Calculated properties

Nb2RuTe4 [C2/m]
functional: HSE06
theoretical band gap with spin-orbit coupling: 0.00 eV

As2CaO6 [P-31m, #162]
functional: G0W0+BSE
binding energy of the lowest direct exciton: 1.043 eV
energy of the lowest bright exciton: 6.008 eV
refractive index at 589 nm with excitons: 1.816
experiment: refractive index 1.629 (at 589 nm, least principal value)

Ba3In2O5Se [P4/mmm, #123]
functional: HSE06+SOC
undoped Seebeck coefficient (900 K): -558 μV/K

Ir2MnMo [P4/mmm, #123]
functional: r2SCAN
states at Fermi level with spin-orbit coupling: 0.63 per eV per atom